Within r2SCAN meta-GGA, VRu3 (P63/mmc) is found to have a normalized volume derivative of the magnetic moment, (V/M)(dM/dV) of 8.72 and a bulk modulus of 292 GPa.
Within r2SCAN meta-GGA, LaYGaSi (#38) is found to have a normalized volume derivative of the magnetic moment, (V/M)(dM/dV) of 2.63 and a bulk modulus of 68.7 GPa.